Simulation summary

According to r2SCAN, scheelite-type BaWO4 has an optical dielectric constant calculated with r2SCAN of 3.27.
According to r2SCAN, TiTeSe2O8 in Ibca has an optical dielectric constant calculated with r2SCAN of 5.06.
According to r2SCAN, Cd5Te4Se in P3m1 has an optical dielectric constant calculated with r2SCAN of 7.20.
At the r2SCAN level, half-Heusler LiZnAs in F-43m shows an optical dielectric constant calculated with r2SCAN of 10.13.
According to r2SCAN, Bi2GeO5 in Cmc21 has an optical dielectric constant calculated with r2SCAN of 4.83.
According to r2SCAN, KMgSb in P4/nmm has an optical dielectric constant calculated with r2SCAN of 6.56.